| Crystal | Symmetry | Functional | Remark | Magnetic moment [μB per formula unit] |
|---|---|---|---|---|
| Ca₃AsBr₃ | No. 221 | DFT (PBE) | - | 0.00 |
| Ca2Mg6SnP6 | R-3 | DFT (r2SCAN) | - | 0.00 |
| TaFeGe | No. 62 | DFT (r2SCAN) | - | 0.00 |
| Cu₁₆Zn₇SnSi₈S₃₂ | No. 8 | r²SCANh | - | 0.00 |
| CaCo₄O₅ | No. 58 | r²SCAN+U | - | 0.00 |
| RbYTe2 | P63/mmc | r²SCAN+rVV10 | - | 0.00 |
| Sr2FeWSe6 | Fm-3m | LDA (VWN) | another spin order may be lower | 3.70 |
| Fe₂Ga₅N₇ | No. 44 | DFT (r2SCAN) | - | 0.00 |
| LuNbN₂ | No. 194 | DFT (PBE) | - | 0.00 |
| CuAu-ordered Ga2SbAs | P-4m2 | DFT (r2SCAN) | - | 0.00 |
| Ca3Be3Te2O12 | Ia-3d | DFT (r2SCAN) | - | 0.00 |
| CsRbPd₂O₄ | No. 38 | DFT (r2SCAN) | - | 2.0 |
| Hf5Zr6N15 | C2/m | DFT (r2SCAN) | - | 0.00 |
| Ba₂AsCl | No. 194 | r²SCAN+rVV10 | - | 0.00 |
| Ba3Ti2Se6 | I4/mmm | DFT (PBEsol) | doubtful; another spin order may be lower | 0.57 |
| Na₂CaO₂ | No. 164 | DFT (r2SCAN) | - | 0.00 |
| TlSbF₆ | No. 148 | r²SCAN+rVV10 | - | 0.00 |
| ScAg2Al | Fm-3m | DFT (r2SCAN) | - | 0.00 |
| KCuC₂ | No. 131 | DFT (r2SCAN) | - | 0.00 |
| Nb₂Ni₃Ag | No. 166 | DFT (PBE) | another spin order may be lower | 1.62 |
| K₃Au₅Si₂ | No. 164 | DFT (r2SCAN) | - | 0.00 |
| Lu3ScV4Ge4 | P4mm | DFT (r2SCAN) | - | 0.01 |
| Ca₂HgAsP | No. 36 | hybrid DFT (HSE06) | - | 0.00 |
| Lu2ZrSe4 | Cmmm | r²SCAN+rVV10 | the magnetic order is undecided | 0.00 |